First-principles data

Compound	Space group	Method	Result
orthorhombic La3RuBi	Pnma	r2SCAN+rVV10	maximum ρλ over the transport axes 126 ×10⁻¹⁶ Ω m²
tetragonal Ca2GaSn4	I4/mmm	r2SCAN	maximum ρλ over the transport axes 23.6 ×10⁻¹⁶ Ω m²
rhombohedral Sr2Au6ZnSi	R-3m	r2SCAN	maximum ρλ over the transport axes 22.3 ×10⁻¹⁶ Ω m²
tetragonal Sr2Ir3PtSn4	P-4m2	r2SCAN	maximum ρλ over the transport axes 45.6 ×10⁻¹⁶ Ω m²
rhombohedral Sc2CS	R-3m	r2SCAN	maximum ρλ over the transport axes 377 ×10⁻¹⁶ Ω m²
hexagonal BaPdSb	P6_3/mmc	r2SCAN+rVV10	maximum ρλ over the transport axes 143 ×10⁻¹⁶ Ω m²
tetragonal WPd6Al	P4/mmm	r2SCAN	maximum ρλ over the transport axes 32.6 ×10⁻¹⁶ Ω m²; spin polarisation of the current 26 %
orthorhombic CaIn4	Imma	r2SCAN	maximum ρλ over the transport axes 15.2 ×10⁻¹⁶ Ω m²
Sr3Zn7Ga4	C2/m	r2SCAN	maximum ρλ over the transport axes 23.1 ×10⁻¹⁶ Ω m²
tetragonal SrPdPtSi2	I-4m2	r2SCAN	maximum ρλ over the transport axes 13.9 ×10⁻¹⁶ Ω m²
Cu6AuAl2	P-1	r2SCAN	maximum ρλ over the transport axes 9.45 ×10⁻¹⁶ Ω m²
tetragonal Ti8NiAg3	P4/mmm	r2SCAN	maximum ρλ over the transport axes 23.5 ×10⁻¹⁶ Ω m²
rhombohedral La3Pt8Ga	R3m	r2SCAN	maximum ρλ over the transport axes 21.6 ×10⁻¹⁶ Ω m²
La4SnSbTe2	P2/m	r2SCAN+rVV10	maximum ρλ over the transport axes 34.8 ×10⁻¹⁶ Ω m²
tetragonal Ti2Ga2Al	P4/m	r2SCAN	maximum ρλ over the transport axes 17.8 ×10⁻¹⁶ Ω m²
hP16-tungsten triboride	-	r2SCAN	maximum ρλ over the transport axes 53.3 ×10⁻¹⁶ Ω m²